Simulation summary

double perovskite Cs₂AgScBr₆
functional: r2SCAN
cell volume: 1337 Å³
number of atoms in the cell: 40

TiGeO4 in P2/c
functional: r2SCAN
cell volume V: 120.7 Å³
number of atoms in the cell: 12

ordered Cu₂Cd₀.₅Zn₀.₅O₄ in No. 82
functional: HSEsol
volume of the conventional unit cell (28 atoms): 275.2 Å³

La₂RhAs in No. 166
functional: r2SCAN+rVV10
unit cell volume (hexagonal axes): 328.8 Å³
number of atoms in the cell: 12

FeHfF₆ in No. 148
functional: PBEsol
unit cell volume (hexagonal axes): 391.2 Å³
number of atoms in the cell: 24

Pt₅Cd₂AlSi₇ in No. 15
functional: r2SCAN
unit-cell volume: 1017 Å³
number of formula units Z: 4

ScInN₂ in No. 141
functional: PBEsol
volume of the unit cell: 189.7 Å³
number of formula units Z: 4

Os₂Se₅ in No. 12
functional: r2SCAN
volume of the unit cell (Z = 2): 331.9 Å³
volume per atom: 23.71 Å³

AgAu7CuSn2 in Cm
functional: r2SCAN
unit cell volume (Z = 2): 412.3 Å³

Ca₃ScSn₁₂ in No. 123
functional: r2SCAN
unit cell volume (Z = 1): 415.8 Å³
volume per atom: 25.99 Å³

HgCd₂S₃ in No. 36
functional: r2SCAN
unit cell volume (24 atoms): 614.6 Å³

CsRbO₂ in No. 44
functional: PBEsol
cell volume: 187.8 Å³
number of formula units Z: 2
volume per atom: 23.47 Å³